With r2SCAN, we obtain for AuCu₂Sc₃ [P4/mmm, no. 123] a modulus of rigidity of 44.2 GPa, an elastic modulus of 116 GPa, a Poisson ratio of 0.31, a density ρ of 7.15 g/cm^3, an inverse volume compressibility of 102 GPa and a universal elastic anisotropy (AU) of 0.31.
With r2SCAN, we obtain for IrP₂O₇ [P1̄, no. 2] a modulus of rigidity of 39.5 GPa, an elastic modulus of 99.7 GPa, a Poisson ratio of 0.26, a density ρ of 4.82 g/cm^3, an inverse volume compressibility of 56.4 GPa and a universal elastic anisotropy (AU) of 3.6.
With r2SCAN, we obtain for MoTi₃C₄ [P6₃/mmc, no. 194] a modulus of rigidity of 212 GPa and an elastic modulus of 511 GPa.
With r2SCAN, we obtain for VNb₂Te₄ [C2/m, no. 12] a modulus of rigidity of 41.7 GPa, an elastic modulus of 103 GPa, a Poisson ratio of 0.24, a density ρ of 7.26 g/cm^3, an inverse volume compressibility of 65.2 GPa and a universal elastic anisotropy (AU) of 0.35.
With r²SCAN+U, we obtain for spinel FeMn₂O₄ [I4₁/amd, no. 141] a modulus of rigidity of 54.6 GPa, an elastic modulus of 146 GPa, a Poisson ratio of 0.34, a density ρ of 4.93 g/cm^3, an inverse volume compressibility of 146 GPa and a universal elastic anisotropy (AU) of 1.5.
Calculations on V₂Te₃ [P1̄, no. 2] with r2SCAN yield a modulus of rigidity of 31.6 GPa, an elastic modulus of 78.2 GPa, a Poisson ratio of 0.24, a density ρ of 6.37 g/cm^3 and an inverse volume compressibility of 49.8 GPa.
Calculations on Ag₂La₃N [Cmmm, no. 65] with r2SCAN yield a modulus of rigidity of 27.2 GPa, an elastic modulus of 72.1 GPa, a Poisson ratio of 0.32, a density ρ of 7.33 g/cm^3, an inverse volume compressibility of 67.8 GPa and a universal elastic anisotropy (AU) of 0.40.
With r²SCAN+U, we obtain for (H3O)PbFe5(HSO4)6(SO4)6 [P1] a modulus of rigidity of 18 GPa and an elastic modulus of 42 GPa.
Calculations on AuAgCu [C2/m, no. 12] with r2SCAN yield a modulus of rigidity of 33.4 GPa, an elastic modulus of 92.6 GPa, a Poisson ratio of 0.39, a density ρ of 13.2 g/cm^3, an inverse volume compressibility of 133 GPa and a universal elastic anisotropy (AU) of 1.2.
Calculations on Pd₂₁Ge₈ [I4₁/a, no. 88] with r2SCAN yield a modulus of rigidity of 33.4 GPa, an elastic modulus of 93.9 GPa, a Poisson ratio of 0.41, a density ρ of 10.8 g/cm^3, an inverse volume compressibility of 168 GPa and a universal elastic anisotropy (AU) of 1.6. In experiments on Pd21Ge8 (I41/a), the density is 10.92 g/cm³ (Pt8Al21 type).
With r2SCAN, we obtain for ErPtSi [Pnma] a modulus of rigidity of 70.2 GPa and an elastic modulus of 182 GPa.
With r2SCAN, we obtain for GaIr₂CaAs [P4/nmm, no. 129] a modulus of rigidity of 52.6 GPa, an elastic modulus of 141 GPa, a Poisson ratio of 0.34, a density ρ of 10.6 g/cm^3, an inverse volume compressibility of 149 GPa and a universal elastic anisotropy (AU) of 0.16.